Calculated properties

| Formula | Symmetry | Method | Energy of the lowest non-ferromagnetic order relative to the ferromagnetic state [meV per magnetic atom] |
|---|---|---|---|
| monoclinic FeCuOF₃ | P2₁, #4 | r²SCAN+rVV10 | -83 |